{"formula": "Zn2Ir3", "sg": "R-3m, no. 166", "xc": "r2SCAN", "optical dielectric constant (real part, 633 nm)": -8.4, "imaginary part of the dielectric function at 633 nm": 28}
{"formula": "Sc2RuGe", "sg": "P4/mmm", "xc": "r2SCAN", "optical dielectric constant (real part, 633 nm)": -2.9, "imaginary part of the dielectric function at 633 nm": 23}
{"formula": "Rh3Mg7", "sg": "C2/m, no. 12", "xc": "r2SCAN", "optical dielectric constant (real part, 633 nm)": -1.1, "imaginary part of the dielectric function at 633 nm": 15}
{"formula": "Zn5PtHf6", "sg": "Immm, no. 71", "xc": "r2SCAN", "optical dielectric constant (real part, 633 nm)": 0.55, "imaginary part of the dielectric function at 633 nm": 22}
{"formula": "Ga2ZnAu2Sr", "sg": "P-3m1, no. 164", "xc": "r2SCAN", "optical dielectric constant (real part, 633 nm)": -1.2, "imaginary part of the dielectric function at 633 nm": 19}
{"formula": "Nb2Hf", "sg": "I4/mmm, no. 139", "xc": "r2SCAN", "optical dielectric constant (real part, 633 nm)": -5.2, "imaginary part of the dielectric function at 633 nm": 19}
{"formula": "NbHfGe", "sg": "I4/mmm, no. 139", "xc": "r2SCAN", "optical dielectric constant (real part, 633 nm)": 4.2, "imaginary part of the dielectric function at 633 nm": 23}
{"formula": "Zn2Pd", "sg": "Cmcm, no. 63", "xc": "r2SCAN", "optical dielectric constant (real part, 633 nm)": -12, "imaginary part of the dielectric function at 633 nm": 9.7}
{"formula": "Pd6CuGa", "sg": "P4/mmm", "xc": "r2SCAN", "optical dielectric constant (real part, 633 nm)": -12, "imaginary part of the dielectric function at 633 nm": 20}
{"formula": "YHfAg6", "sg": "Pmm2", "xc": "r2SCAN", "optical dielectric constant (real part, 633 nm)": -1.6, "imaginary part of the dielectric function at 633 nm": 15}
{"formula": "IrTc3", "sg": "P63/mmc, no. 194", "xc": "r2SCAN", "optical dielectric constant (real part, 633 nm)": 11, "imaginary part of the dielectric function at 633 nm": 30}
{"formula": "Ga4NiHf", "sg": "Cmcm, no. 63", "xc": "r2SCAN", "optical dielectric constant (real part, 633 nm)": 4.1, "imaginary part of the dielectric function at 633 nm": 32}
{"formula": "PdRhV2", "sg": "P4/mmm, no. 123", "xc": "r2SCAN", "optical dielectric constant (real part, 633 nm)": -7.0, "imaginary part of the dielectric function at 633 nm": 37}
{"formula": "IrRu3Hf4", "sg": "I4/mmm, no. 139", "xc": "r2SCAN", "optical dielectric constant (real part, 633 nm)": 5.3, "imaginary part of the dielectric function at 633 nm": 20}
{"formula": "SrIrPdGe2", "sg": "P4/nmm", "xc": "r2SCAN", "optical dielectric constant (real part, 633 nm)": -11, "imaginary part of the dielectric function at 633 nm": 10}
{"formula": "Rh5NiY6", "sg": "Cmmm, no. 65", "xc": "r2SCAN", "optical dielectric constant (real part, 633 nm)": -4.8, "imaginary part of the dielectric function at 633 nm": 9.3}